Simulation summary

With r2SCAN meta-GGA, we obtain for SiGe9 [#119] (-0.8% axial strain in the [110] direction) a frequency of the lowest Γ-point optical mode (negative values denote imaginary frequencies) of 66.42 cm^-1.